Computed values

Hg2CuTi-type Mn₂CuSi | OFR2 (remark: doubtful: the cells may be in different spin or electronic states, so their differences needn't come from the stated change; another spin order may be lower) | magnetic moment 3.50 μB/formula unit
LiBa₃RuNb₄O₁₅ in No. 2 | r2SCAN meta-GGA | magnetic moment 0.00 μB/formula unit
Sr₆CdZr(BO₃)₆ in No. 148 | r2SCAN meta-GGA | magnetic moment 0.00 μB/formula unit
Cr₂SiBi in No. 12 | r2SCAN+rVV10 | magnetic moment 0.00 μB/formula unit
Ti₄MnBi₂ in No. 140 | r2SCAN+rVV10 | magnetic moment 0.96 μB/formula unit
ScCoGe in P-62m | r2SCAN meta-GGA (remark: the magnetic order is undecided) | magnetic moment 0.00 μB/formula unit
CoNi₅Sn₂ in No. 38 | r2SCAN meta-GGA | magnetic moment 0.00 μB/formula unit
Zr₅ZnSb₂ in No. 62 | r2SCAN+rVV10 | magnetic moment 0.00 μB/formula unit
PrPd₂Si₂ in No. 139 | SCAN+rVV10 (remark: not the ground state) | magnetic moment 2.19 μB/formula unit
NiPdPt₂ in No. 123 | r2SCAN meta-GGA | magnetic moment 1.7 μB/formula unit
Ba₃BiRu₂O₉ in No. 164 | r2SCAN meta-GGA | magnetic moment 0.00 μB/formula unit
CaCd(OH)₄ in No. 6 | r2SCAN+rVV10 | magnetic moment 0.00 μB/formula unit
Li₄NbCu₃O₈ in No. 12 | DFT (PBEsol) (remark: another spin order may be lower) | magnetic moment 2.98 μB/formula unit
Cs₂NaRhI₆ in No. 225 | r2SCAN+rVV10 | magnetic moment 0.00 μB/formula unit
C-type Gd₂O₃ | DFT (PBEsol) (remark: other calculations of this phase find no net moment) | magnetic moment 14.0 μB/formula unit
Cs2Co3S4 in Ibam | r2SCAN meta-GGA | magnetic moment 0.00 μB/formula unit
Ba2HfNbTe6 in P21/c | r2SCAN meta-GGA (remark: the magnetic order is undecided) | magnetic moment 1.04 μB/formula unit
LaIr₂Ge₂ in No. 139 | r2SCAN meta-GGA | magnetic moment 0.00 μB/formula unit
Ti₄Cr₄CN₇ in No. 38 | DFT (PBE) (remark: doubtful; another spin order may be lower) | magnetic moment 9.35 μB/formula unit
CeZr₃C₂N₂ in No. 186 | r2SCAN meta-GGA (remark: the magnetic order is undecided) | magnetic moment 0.3 μB/formula unit
AuMn2CoO4 in Pmmm | DFT-LDA (remark: another spin order may be lower) | magnetic moment 9.02 μB/formula unit
WReS₄ in No. 187 | rev-vdW-DF2 | magnetic moment 0.49 μB/formula unit
Cr2AlVSe6 in R3 | DFT (PBEsol) (remark: another spin order may be lower) | magnetic moment 8.00 μB/formula unit
n = 2 Ruddlesden–Popper Sr₃Ti₂O₇ | r2SCAN meta-GGA | magnetic moment 0.00 μB/formula unit
Ba₂SrMg in No. 99 | r2SCAN meta-GGA | magnetic moment 0.23 μB/formula unit
post-perovskite Mn₂O₃ in No. 63 | AM05 (remark: other calculations of this phase find no net moment) | magnetic moment 7.69 μB/formula unit
AgBiTe₂ in No. 156 | DFT (PBEsol) | magnetic moment 0.00 μB/formula unit
NaScSn in Pnma | DFT (PBE) | magnetic moment 0.00 μB/formula unit
Cs6W2O9 in Fm-3m | r2SCAN meta-GGA | magnetic moment 0.00 μB/formula unit
Rb₃MnZn₂F₉ in No. 194 | r2SCAN meta-GGA (remark: another spin order may be lower) | magnetic moment 5.00 μB/formula unit
Ni₃Ge(BO₃)₂(CO₃)₂ in No. 148 | r2SCAN meta-GGA (remark: the magnetic order is undecided) | magnetic moment 2.0 μB/formula unit
CoPd in No. 59 | optB88-vdW (remark: another spin order may be lower) | magnetic moment 2.08 μB/formula unit